Calculated properties

According to PET-OMAD-S (machine-learned potential), PtCu5 intermetallic (Cmmm) has a unit cell volume (Z = 2) of 144.0 Å³.
According to GGA-PBEsol, the magnesium cadmium zinc selenide Mg2CdZn3Se6 (P3m1) has a volume of the unit cell of 294.3 Å³, a number of formula units Z of 1 and a volume per atom of 24.52 Å³.